DFT results

At the optB88-vdW level, the (101̄0) surface plane of Sc₂ZrN₃ in P3̄m1, #164 (d_slab = 11.0 Å) (remark: doubtful: it includes the strain energy of another functional's geometry) shows a surface energy of 3.08 J/m². At the r2SCAN meta-GGA level, the (105) surface plane of ThFe₂Ge₂ in I4/mmm, #139 shows a surface energy of 1.38 J/m². At the r2SCAN+U+rVV10 level, the (111̄) surface plane of Zr₂WO₆ in C2/m, #12 shows a surface energy of 1.25 J/m². At the r2SCAN meta-GGA level, the (100) surface of Gd2B4O9 in P-1 (ending in half a plane of B over O) shows a surface energy of 0.89 J/m². At the r2SCAN meta-GGA level, the (101̄0) surface plane of Ho₂In in P6₃/mmc, #194 (outermost layer HoIn, subsurface 2 Ho) shows a surface energy of 1.17 J/m². At the r2SCAN meta-GGA level, the (101̄2) surface plane of Mg₆GaGe₂ in P6̄2m, #189 (remark: perhaps lowered by a distortion) shows a surface energy of 0.86 J/m². According to r2SCAN meta-GGA, the (112̄0) surface plane of InSiO₃ in P3̄1m, #162 has a surface energy of 1.04 J/m². According to r2SCAN meta-GGA, the (101̄1) surface plane of Hf₃Ta₃Bi₂ in R32, #155 has a surface energy of 1.43 J/m². According to r2SCAN meta-GGA, the (010) surface plane of Ta₇Mo in C2/m, #12 (outermost layer Ta₇Mo, subsurface Ta₇Mo) has a surface energy of 2.64 J/m². At the DFT (PBEsol) level, the (112̄0) surface plane of Ta₂CN in P6̄m2, #187 (d_slab = 6.0 Å) shows a surface energy of 3.18 J/m². At the r2SCAN+rVV10 level, the (101̄7) surface plane of CsScO₂ in R3̄m, #166 shows a surface energy of 0.41 J/m². According to r2SCAN meta-GGA, the (112̄0) surface plane of Fe₄Ni₃ in R3m, #160 (d_slab = 6.2 Å) has a surface energy of 2.31 J/m². At the DFT (PBEsol) level, the (110) surface of Al2PSb in I-42d (4.1 Å film) shows a surface energy of 0.63 J/m². According to r2SCAN meta-GGA, the (001) surface plane of FePt₂ in I4/mmm, #139 has a surface energy of 1.58 J/m². According to r2SCAN meta-GGA, the (001) surface plane of Ti₄N₅ in I4/m, #87 has a surface energy of 1.28 J/m². According to r2SCAN meta-GGA, the (110) surface plane of BaMg₂PtAg in I4mm, #107 (outermost layer half a plane of Mg, subsurface BaPtAg) has a surface energy of 0.77 J/m².